crystal & symmetry & theory & result \\
\hline
tetragonal Ba3In2O5Se & P4/mmm, No. 123 & HSE06+SOC & intrinsic electrical conductivity divided by the relaxation time at 900 K 0.0018 ×10¹⁸ per Ω m s \\
monoclinic Sr2SnSbP & P21/m, No. 11 & HSE06+SOC & conductivity-to-relaxation-time ratio (undoped, most conductive direction, 600 K) 0.0050 ×10¹⁸ per Ω m s; conductivity-to-relaxation-time ratio (undoped, most conductive direction, 900 K) 0.12 ×10¹⁸ per Ω m s; σ/τ (no doping, second principal direction, T = 600 K) 0.0018 ×10¹⁸ per Ω m s; σ/τ (no doping, second principal direction, T = 900 K) 0.042 ×10¹⁸ per Ω m s; undoped σ/τ along the least conducting axis at 600 K 0.00073 ×10¹⁸ per Ω m s; undoped σ/τ along the least conducting axis at 900 K 0.017 ×10¹⁸ per Ω m s \\